crystal & symmetry & functional & remark & result & lab value \\
\hline
non-crystalline 78TiO2–16HfO2–6ZrO2 (mol%) & - & r²SCAN+rVV10 & a learned potential made the glass & ρ 4.983 g cm⁻³; elastic modulus (E) 137.074 GPa; average number of nearest neighbors per cation 5.885; mean bond distance 1.985 Å; formation energy -3.392 eV atom⁻¹ & - \\
non-crystalline 38.7In2O3–22.6Ga2O3–38.7ZnO (mol%) & - & r²SCAN+rVV10 & a learned potential made the glass & ρ 6.19 g cm⁻³ & - \\
monoclinic Gd1 I6 K3 & P21/c & r²SCAN & - & mass density 3.83 g cm⁻³; energy relative to competing phases -3 meV atom⁻¹; E_coh 3.09 eV atom⁻¹ & - \\
trigonal Al1 B1 Co1 Cr1 Se6 & P-3 & r²SCAN+rVV10 & - & mass density 5.13 g cm⁻³; energy relative to competing phases 72 meV atom⁻¹; E_coh 4.05 eV atom⁻¹; electronic density of states at the Fermi level N(EF) 0.21 per eV per atom & - \\
non-crystalline 67.1ZrO2–17.3HfO2–8.1Sc2O3–7.5Ta2O5 (mol%) & - & r²SCAN+rVV10 & a learned potential made the glass & ρ 6.33 g cm⁻³ & - \\
Y3SbAs2 & P-3m1 & r²SCAN & - & mass density 5.66 g cm⁻³; E_coh 5.10 eV atom⁻¹; electronic density of states at the Fermi level N(EF) 0.11 per eV per atom & - \\
hexagonal Mg2 Mn3 O8 & P63mc & HSE06 & - & mass density 4.31 g cm⁻³; energy relative to competing phases 21 meV atom⁻¹ & - \\
orthorhombic LaInO3 & Pnma & r²SCAN & - & mass density 7.12 g cm⁻³; energy relative to competing phases -31 meV atom⁻¹; E_coh 5.77 eV atom⁻¹ & - \\
orthorhombic ordered SrSe0.25Te0.75 & Cmmm & PBEsol & - & mass density 4.877 g cm⁻³; mean nearest-neighbour distance 3.223 Å; cell parameter a 9.221 Å; unit-cell parameter b 13.03 Å; c 4.604 Å; ⟨dNN⟩ (Sr site, 6-fold coordination) 3.258 Å & - \\
pyrochlore Yb2V2O7 & - & r²SCAN+U & - & mass density 7.62 g cm⁻³ & - \\
orthorhombic F7 Ti1 Y1 & Pmmn & r²SCAN+rVV10 & - & mass density 4.11 g cm⁻³; energy relative to competing phases 84 meV atom⁻¹; E_coh 5.71 eV atom⁻¹ & - \\
non-crystalline 22.8Sc2O3–42.5HfO2–21.3La2O3–13.4Al2O3 (mol%) & - & r²SCAN+rVV10 & a learned potential made the glass & ρ 6.126 g cm⁻³; elastic modulus (E) 111 GPa; average number of nearest neighbors per cation 5.99; mean bond distance 2.191 Å; formation energy -3.68 eV atom⁻¹ & - \\
non-crystalline In20Ge19Te61 & - & r²SCAN+rVV10 & a learned potential made the glass & ρ 5.625 g cm⁻³; elastic modulus (E) 25.848 GPa; average CN 3.053; mean bond distance 2.803 Å; formation energy -0.132 eV atom⁻¹ & - \\
cubic Ag1 O3 Pt1 & Fd-3m & r²SCAN & - & mass density 9.22 g cm⁻³ & - \\
orthorhombic Nb1 Ni6 W1 & Pmm2 & r²SCAN & - & mass density 11.07 g cm⁻³; energy relative to competing phases -5 meV atom⁻¹; E_coh 5.47 eV atom⁻¹; electronic density of states at the Fermi level N(EF) 0.58 per eV per atom & - \\
amorphous Zr75Ba25 oxide & - & r²SCAN+rVV10 & a learned potential made the glass & ρ 5.40 g cm⁻³ & - \\
BiOF & I41md & r²SCAN & - & mass density 6.67 g cm⁻³; E_coh 3.72 eV atom⁻¹ & BiOF (zavaritskite, P4/nmm): density = 9.21 g/cm³ (calculated from X-ray cell) \\
rhombohedral Ba1 Hf1 P2 & R-3m & r²SCAN & - & mass density 6.381 g cm⁻³; mean nearest-neighbour distance 2.809 Å; cell parameter a 3.965 Å; c 21.66 Å; ⟨dNN⟩ (Hf site, 6-fold coordination) 2.686 Å & - \\
rhombohedral Cd1 Cu2 Sr1 & R-3m & r²SCAN & - & mass density 5.974 g cm⁻³; mean nearest-neighbour distance 2.708 Å; cell parameter a 4.479 Å; c 15.70 Å; ⟨dNN⟩ (Cd site, 6-fold coordination) 2.613 Å & - \\
trigonal H6 Ir1 Pb1 Rb1 & P3m1 & r²SCAN & - & mass density 6.312 g cm⁻³; mean nearest-neighbour distance 1.884 Å; cell parameter a 5.137 Å; c 5.652 Å; ⟨dNN⟩ (Rb site, 9-fold coordination) 2.879 Å & - \\
rock-salt scandium monoselenide & - & r²SCAN+rVV10 & - & mass density 5.11 g cm⁻³; energy relative to competing phases 33 meV atom⁻¹; E_coh 5.29 eV atom⁻¹; electronic density of states at the Fermi level N(EF) 0.59 per eV per atom & - \\
orthorhombic B4 Nb1 Zr1 & Immm & r²SCAN & - & mass density 6.469 g cm⁻³; mean nearest-neighbour distance 2.030 Å; cell parameter a 3.137 Å; unit-cell parameter b 5.418 Å; c 6.869 Å; ⟨dNN⟩ (Nb site, 12-fold coordination) 2.493 Å & - \\
double perovskite Ba2MnReO6 & - & r²SCAN+U & - & mass density 7.42 g cm⁻³ & - \\
trigonal Mg8 O12 V3 Yb1 & P-3m1 & r²SCAN+U & - & mass density 5.01 g cm⁻³; energy relative to competing phases 55 meV atom⁻¹ & - \\